Crystal & Space group & System & Theory & Computed band gap [eV] & lab value \\
\hline
matlockite-type ClFSr & - & - & PBE0@PBE & 8.12 & - \\
TlScSe2 & R-3m & - & HSE06 hybrid DFT & 1.06 & - \\
AlHZr$_3$ & No. 221 & - & r2SCAN meta-GGA & 0.00 & - \\
HfO$_4$Ti(100) surface & No. 119 & t$_{film}$ = 3.9 Å & DFT-LDA & 3.71 & HfO4Ti (orthorhombic, Pbcn): optical gap 3.42 eV (film, annealed, indirect allowed transition, XPS Hf:Ti 0.38:0.62, optical absorption) \\
F$_4$KNa$_3$ & No. 221 & - & optB88-vdW & 5.58 & - \\
Ba$_2$F$_{16}$Zr$_3$ & No. 2 & - & PBE0 & 9.10 & - \\
2H-AgGaO$_2$ & No. 194 & - & HSE06 hybrid DFT & 2.07 & AgGaO2 (α, delafossite, R-3m): band gap 2.38 eV \\
BaMnPbBi & Imm2 & +3.6% uniaxial strain along [001] & DFT (PBE) & 0.00 & - \\
ferroelectric orthorhombic HfO$_2$ & - & - & r²SCAN+rVV10 & 4.85 & HfO2 (monoclinic, P21/c): band gap 5.7 eV \\
Ge$_3$Ir$_2$Te$_3$ & No. 148 & - & HSE06 hybrid DFT & 0.89 & - \\
rhombohedral Bi & No. 166 & - & DFT (PBE) & 0.00 & smallest direct gap 0.01 eV (semimetal, gap at L point, approximate) \\
zinc-blende BeTe & - & biaxial ε$_∥$ = +2.4%, (110) plane & RPBE & 2.81 & unstrained BeTe (F-43m): band gap 2.8 eV \\
B$_2$C$_2$MgO$_{12}$V$_3$ & No. 2 & - & r2SCAN meta-GGA & 0.00 & - \\
Be$_2$La$_2$O$_5$ & No. 15 & - & HSE06 hybrid DFT & 5.67 & - \\
NiSi2 & Fm-3m & -2.25% uniaxial strain along [001], other dimensions held & DFT (PBE) & 0.00 & - \\
KVO2(TeO3) & Pna21 & - & an optimally tuned hybrid with spin-orbit coupling & 4.33 & - \\